{"formula": "Er3Ag4Sn4", "sg": "Immm", "xc": "r2SCAN", "cell volume V (Z = 2) [Å³]": 500.7}
{"formula": "Lu2InF7", "sg": "Cmmm", "xc": "SevenNet-0 (machine-learned potential)", "cell volume V [Å³]": 332.8, "number of atoms in the cell": 20}
{"formula": "Ta3NbW4", "sg": "Pmmm", "xc": "r2SCAN", "cell volume V [Å³]": 135.0, "number of formula units Z": 1}
{"formula": "In2PAs", "sg": "I-42d", "xc": "PET-OMat-S (machine-learned potential)", "cell volume V [Å³]": 447.9, "number of formula units Z": 4}
{"formula": "Cm6NiAs2", "sg": "P-62m", "xc": "r2SCAN", "cell volume V [Å³]": 230.9, "number of atoms in the cell": 9}
{"formula": "ordered Sn0.6Ge0.3Si0.1", "sg": "R3m", "xc": "PBE", "cell volume V (hexagonal axes) [Å³]": 932.0, "number of atoms in the cell": 30}
{"formula": "MgHg4Te5", "sg": "I-4m2", "xc": "PET-MAD-S 1.6 (machine-learned potential)", "cell volume V (20 atoms) [Å³]": 703.4}
{"formula": "ordered SrCaSi0.5Ge0.5", "sg": "Imma", "xc": "optPBE-vdW", "cell volume V [Å³]": 756.4, "number of atoms in the cell": 24}
{"formula": "La2SnO5", "sg": "Pbam", "xc": "MACE-MPA-0 (machine-learned potential)", "cell volume V [Å³]": 221.6, "number of atoms in the cell": 16, "volume per atom [Å³]": 13.85}
{"formula": "RuIrNi4Si6", "sg": "Pmm2", "xc": "SevenNet-l3i5 (machine-learned potential)", "cell volume V (Z = 1) [Å³]": 147.2}
{"formula": "CaHfAg7Hg3", "sg": "Pm", "xc": "PBEsol", "cell volume V [Å³]": 227.8, "number of atoms in the cell": 12, "volume per atom [Å³]": 18.99}
{"formula": "CdZnTe2", "sg": "P3m1", "xc": "LDA", "cell volume V [Å³]": 121.4, "number of formula units Z": 1}
{"formula": "NiIn2", "sg": "I4/mcm", "xc": "SevenNet-l3i5 (machine-learned potential)", "cell volume V (12 atoms) [Å³]": 224.2, "volume per atom [Å³]": 18.68}
{"formula": "Ga2SeS", "sg": "Pm", "xc": "MACE-MPA-0+D3(BJ) (machine-learned potential)", "cell volume V [Å³]": 186.2, "number of formula units Z": 2}
{"formula": "KLiMgO2", "sg": "C2/m", "xc": "MACE-MPA-0 (machine-learned potential)", "cell volume V (20 atoms) [Å³]": 275.0}
{"formula": "YAuTe2", "sg": "Pmn2_1", "xc": "r2SCAN+rVV10", "cell volume V [Å³]": 235.1, "number of atoms in the cell": 8}
{"formula": "CaBiPuO6", "sg": "P-31c", "xc": "r2SCAN+U", "cell volume V [Å³]": 273.8, "number of formula units Z": 2}
{"formula": "NbRuN2", "sg": "P-6", "xc": "PBEsol", "cell volume V [Å³]": 129.3, "number of atoms in the cell": 12, "volume per atom [Å³]": 10.78}
{"formula": "O3-NaCoO2", "sg": "R-3m", "xc": "PBE", "cell volume V (hexagonal axes, 12 atoms) [Å³]": 116.5}
{"formula": "AgBiO2", "sg": "C2/m", "xc": "MACE-MPA-0 (machine-learned potential)", "cell volume V [Å³]": 314.5, "number of atoms in the cell": 16, "volume per atom [Å³]": 19.66}
{"formula": "AuGaO2", "sg": "R-3m", "xc": "MACE-MPA-0 (machine-learned potential)", "cell volume V (hexagonal axes) [Å³]": 151.8, "number of atoms in the cell": 12}
{"formula": "YRhP", "sg": "P-6m2", "xc": "r2SCAN", "cell volume V [Å³]": 55.62, "number of atoms in the cell": 3, "volume per atom [Å³]": 18.54}
{"formula": "LiIrBi2O6", "sg": "R3", "xc": "r2SCAN", "cell volume V (hexagonal axes, 30 atoms) [Å³]": 378.9}
{"formula": "MgZnSn2O6", "sg": "Imm2", "xc": "PBEsol", "cell volume V [Å³]": 333.9, "number of formula units Z": 2}